Simulation summary

1. Mg5RhIn2 [#139]: r²SCAN interband ε2 (0.5 eV) 122, interband ε2 (0.75 eV) 72, interband ε2 (1 eV) 42, interband ε2 (1.25 eV) 31, interband ε2 (1.5 eV) 34, interband ε2 (2 eV) 15
2. SrScPt2Ga [I-4m2]: r²SCAN interband ε2 (0.5 eV) 53, interband ε2 (0.75 eV) 24, interband ε2 (1 eV) 19, interband ε2 (1.25 eV) 21, interband ε2 (1.5 eV) 16, interband ε2 (2 eV) 12
3. Rb3Ag2HgCl9 [P-3m1]: r2SCAN+rVV10 interband ε2 (0.5 eV) 20, interband ε2 (0.75 eV) 7.6, interband ε2 (1 eV) 2.5, interband ε2 (1.25 eV) 0.98, interband ε2 (1.5 eV) 1.0, interband ε2 (2 eV) 0.46
4. La2Pt3Zn5 [#72]: r²SCAN interband ε2 (3 eV) 10, interband ε2 (5 eV) 7.3
5. W2MoTe4S2 [#156]: r2SCAN+rVV10 interband ε2 (3 eV) 12, interband ε2 (5 eV) 14
6. NbVWRu [#216]: r²SCAN interband ε2 (0.5 eV) 85, interband ε2 (0.75 eV) 82, interband ε2 (1 eV) 139, interband ε2 (1.25 eV) 75, interband ε2 (1.5 eV) 44, interband ε2 (2 eV) 31
7. Sr2Zn4Ge3Si [P-4m2]: r²SCAN interband ε2 (0.5 eV) 37, interband ε2 (0.75 eV) 19, interband ε2 (1 eV) 13, interband ε2 (1.25 eV) 7.1, interband ε2 (1.5 eV) 6.6, interband ε2 (2 eV) 17
8. LaCo2Cu [#166]: r²SCAN interband ε2 (3 eV) 12, interband ε2 (5 eV) 5.9
9. Ni5Si3 [#193]: r²SCAN interband ε2 (3 eV) 10, interband ε2 (5 eV) 8.6
10. CsCl-type FeRh: r²SCAN interband ε2 (0.5 eV) 15, interband ε2 (0.75 eV) 19, interband ε2 (1 eV) 22, interband ε2 (1.25 eV) 19, interband ε2 (1.5 eV) 20, interband ε2 (2 eV) 25
11. ScPd2Cu3 [#15]: r²SCAN interband ε2 (0.5 eV) 85, interband ε2 (0.75 eV) 51, interband ε2 (1 eV) 32, interband ε2 (1.25 eV) 25, interband ε2 (1.5 eV) 19, interband ε2 (2 eV) 16
12. Mg3In3Sn [#176]: r²SCAN interband ε2 (3 eV) 4.1, interband ε2 (5 eV) 1.0